First-principles data

We ran r²SCAN on a V_Hf^{0} center in intermetallic Hf2Zn in No. 139 (under hafnium-rich conditions) (remark: ends as Zn on Hf's site beside a vacancy of Zn) and found that its energy of formation with atoms fixed at their unrelaxed positions is 3.11 eV.

When a neutral O vacancy in breyite (CaSiO3) in P-1 (site 2i at 0.25 0.9 0.61, O-rich) is calculated with r²SCAN, the energy of formation with atoms fixed at their unrelaxed positions is 6.47 eV and the change in net magnetisation is 0.0 μ_B.

When a neutral Hf vacancy in Ca2HfO4 in Pbam (Hf-rich) is calculated with r²SCAN, the energy of formation with atoms fixed at their unrelaxed positions is 17.78 eV and the change in net magnetisation is 2 μ_B.

When a V_N^{0} center in MAX-phase InZr2N (under nitrogen-rich conditions) is calculated with r²SCAN, the energy of formation with atoms fixed at their unrelaxed positions is 4.77 eV and the change in net magnetisation is 0.0 μ_B.